Simulation summary

crystal & space group & case & method & remark & result \\
\hline
La-Ir-Pt compound La$_5$Ir$_2$Pt & Cmcm & 193Ir Mössbauer parameters & r2SCAN & - & isomer shift against Ir metal (Ir) 3.68 mm/s \\
MgLa2Cu3Zn4 & P-4m2 & neutral Cu-on-Zn antisite (site 3 of 3), 30-atom cell & OFR2 & doubtful: the cells may differ in a second way, such as a distortion that only some of them made, so their differences needn't come from the stated change & density of states within about 0.4 eV of the Fermi level 0.694 states/eV per atom \\
CuGa$_3$As$_2$Se$_2$ & P$\bar{4}$m2 & external pressure of 4.5 GPa & rev-vdW-DF2 & doubtful: the gap is so narrow that the bands may be crossed or inverted & calculated smallest direct gap 0.045 eV \\
GaBPAs & R3m & (0001)-plane biaxial strain: +1.2% & PBEsol & - & lowest optical phonon at the zone centre (negative if imaginary) 97.47 cm⁻¹ \\
film of cubic ScSe(100) on cubic BaO(100) & - & - & r2SCAN+rVV10 & this method failed a lab check: work of separation & work of separation 1.33 J/m² \\
film of tetragonal RuO$_2$(100) on cubic SrMg(100), coincidence cell 3 & - & - & r2SCAN+rVV10 & - & work of separation 6.97 J/m²; shortest distance across 1.92 Å; contact potential 2.45 eV \\
Si$_4$GeSn$_3$ & Cm & -3% uniaxial strain parallel to [100] & PBEsol & - & volume 24.9 Å³/atom \\
film of tetragonal FePt(100) on tetragonal ZrSiS(001) & - & - & r2SCAN+rVV10 & - & work of separation 2.01 J/m²; shortest distance across 2.30 Å; contact potential 0.277 eV \\
film of hexagonal Ti$_2$InN(0001) on hexagonal SrP(10$\bar{1}$0) & - & - & r2SCAN+rVV10 & - & shortest distance across 2.54 Å; interface dipole 2.53 eV \\
Fe$_7$PtN$_2$ (iron platinum nitride) & Fm$\bar{3}$m & - & r2SCAN & - & mean Bader charge (Fe) 0.60 e; mean Bader charge (Pt) -1.16 e; mean Bader charge (N) -1.53 e \\
InGa$_4$Al$_3$As$_8$ (indium gallium aluminum arsenide) & R3m & - & r2SCAN+rVV10 & doubtful: it includes the strain energy of another functional's geometry & formation energy -0.48 eV/atom \\
film of tetragonal CuAlS$_2$(101) on orthorhombic LaScO$_3$(001) & - & - & r2SCAN+rVV10 & - & work of separation 1.56 J/m²; shortest distance across 1.76 Å; interface dipole 2.52 eV \\
Tl2CrBr4 & I4/mmm & - & r2SCAN+U+rVV10 & - & permittivity at 633 nm (ε1) 4.6; permittivity at 633 nm (ε2) 0.27 \\
Zr-Ga-Al compound Zr$_2$GaAl$_3$ & R$\bar{3}$m & - & r2SCAN & - & electrons per atom (filled shells, Al 3p) 2.2; band centre from the Fermi level (filled shells, Al 3p) -3.90 eV \\
diindium tritelluride & Imm2 & - & r2SCAN+rVV10 & - & elastic constant (C11) 55.7 GPa; elastic constant (C12) 7.1 GPa; elastic constant (C13) 17.3 GPa; elastic constant (C22) 50.2 GPa; elastic constant (C23) 18.3 GPa; elastic constant (C33) 33.8 GPa \\
LaNiSb & P63/mmc & - & r2SCAN & metallic, and in good metals electrons carry most of the heat & bulk over shear modulus 2.55; longitudinal sound speed 4.24 km/s; transverse sound speed 2.15 km/s; mean sound speed 2.41 km/s; Debye temperature 250 K; minimum lattice thermal conductivity 0.57 W/(m K) \\